{"formula": "yttrium scandium iridium silicide (Y₃Sc₃IrSi₂)", "sg": "P6̄2m, hexagonal", "xc": "r2SCAN", "energy of formation [eV per atom]": -0.78}
{"formula": "intermetallic Ti₂VAu", "sg": "P4/mmm, tetragonal", "xc": "HSE06", "energy of formation [eV per atom]": -0.24}
{"formula": "calcium copper antimonide (CaCu₈Sb₄)", "sg": "I4/m, tetragonal", "xc": "r2SCAN", "energy of formation [eV per atom]": -0.11}
{"formula": "La4Sb3Te", "sg": "I4/mmm", "xc": "r2SCAN+rVV10", "energy of formation [eV per atom]": -1.64}
{"formula": "lithium tungsten oxide (Li₅WO₅)", "sg": "C2/m, monoclinic", "xc": "r2SCAN+U", "energy of formation [eV per atom]": -2.22}
{"formula": "MgZrIn", "sg": "P4/nmm", "xc": "HSE06", "energy of formation [eV per atom]": -0.16}
{"formula": "Si₄CSn₂Ge", "sg": "P1, triclinic", "xc": "r2SCAN", "energy of formation [eV per atom]": 0.38}
{"formula": "intermetallic La₂Ni₄ZnGa₃", "sg": "P4̄m2, tetragonal", "xc": "r2SCAN", "energy of formation [eV per atom]": -0.52}
{"formula": "Hf₄Ti₂RhIr₅Bi₂Sb₄", "sg": "P4̄m2, tetragonal", "xc": "r2SCAN", "energy of formation [eV per atom]": -0.89}
{"formula": "intermetallic Ti₂RhPd", "sg": "I4/mmm, tetragonal", "xc": "r2SCAN", "energy of formation [eV per atom]": -0.65}
{"formula": "Rb₂GeIr₃O₁₂", "sg": "R3̄m, rhombohedral", "xc": "r2SCAN", "energy of formation [eV per atom]": -1.11}
{"formula": "niobium sulfide (NbS₂)", "sg": "R3m, rhombohedral", "measured": "NbS2 (phase not stated): formation enthalpy -356 kJ/mol (298.15 K)", "xc": "r2SCAN", "remark": "doubtful: it includes the strain energy of another functional's geometry", "energy of formation [eV per atom]": -1.20}
{"formula": "GaAl₅SbAs₅", "sg": "P3m1, trigonal", "xc": "MS2", "energy of formation [eV per atom]": -0.46}
{"formula": "intermetallic Ba₃Ag₄In₄", "sg": "C2/m, monoclinic", "xc": "r2SCAN", "energy of formation [eV per atom]": -0.39}
{"formula": "Hf₄SnC₂As", "sg": "P6̄m2, hexagonal", "xc": "MACE-MPA-0 (machine-learned potential)", "energy of formation [eV per atom]": -0.91}
{"formula": "Y₂GeO₅", "sg": "Cmc2₁, orthorhombic", "xc": "optB88-vdW", "remark": "doubtful: it includes the strain energy of another functional's geometry", "energy of formation [eV per atom]": -3.11}
{"formula": "LaSbS", "sg": "P4/nmm, tetragonal", "xc": "r2SCAN+rVV10", "energy of formation [eV per atom]": -1.85}
{"formula": "zirconium niobium molybdenum sulfide (Zr₂NbMoS₈)", "sg": "Imm2, orthorhombic", "xc": "r2SCAN+D3(BJ)", "energy of formation [eV per atom]": -1.36}
{"formula": "lithium cadmium vanadium fluoride (LiCdVF₆)", "sg": "P3̄1c, trigonal", "xc": "HSE06", "energy of formation [eV per atom]": -2.98}
{"formula": "intermetallic LaAgPb", "sg": "P6₃mc, hexagonal", "xc": "AM05", "energy of formation [eV per atom]": -0.49}
{"formula": "CsRbMoO4", "sg": "P21/m", "xc": "r2SCAN", "energy of formation [eV per atom]": -2.26}
{"formula": "BaB2O4", "sg": "R-3c", "xc": "r2SCAN+rVV10", "energy of formation [eV per atom]": -2.92}
{"formula": "Mn6FeCo", "sg": "P4/mmm", "xc": "r2SCAN", "energy of formation [eV per atom]": -0.03}
{"formula": "intermetallic Ru₂RhPt₆", "sg": "C2/m, monoclinic", "xc": "r2SCAN", "energy of formation [eV per atom]": 0.01}
{"formula": "sodium lithium magnesium germanide (NaLiMgGe)", "sg": "F4̄3m, cubic", "xc": "r2SCAN", "energy of formation [eV per atom]": -0.26}
{"formula": "Rh2Pt9Au", "sg": "P4/mmm", "xc": "r2SCAN", "energy of formation [eV per atom]": 0.01}
{"formula": "Hf2W7Bi", "sg": "P4/mmm", "xc": "r2SCAN", "energy of formation [eV per atom]": 0.03}
{"formula": "cadmium aluminum indium sulfide (CdAlInS₄)", "sg": "I4̄, tetragonal", "xc": "PET-OMat-S (machine-learned potential)", "energy of formation [eV per atom]": -0.71}
{"formula": "Cs2NaZrBr6", "sg": "Fm-3m", "xc": "r2SCAN+rVV10", "energy of formation [eV per atom]": -1.84}
{"formula": "lutetium copper oxide (LuCuO₃)", "sg": "Pnma, orthorhombic", "xc": "r2SCAN+U+rVV10", "energy of formation [eV per atom]": -2.27}
{"formula": "intermetallic VNi₂Ga", "sg": "P4/mmm, tetragonal", "xc": "GAM", "remark": "doubtful: it includes the strain energy of another functional's geometry", "energy of formation [eV per atom]": -0.34}
{"formula": "rubidium lithium selenide (RbLiSe)", "sg": "P4/nmm, tetragonal", "xc": "r2SCAN+rVV10", "energy of formation [eV per atom]": -1.39}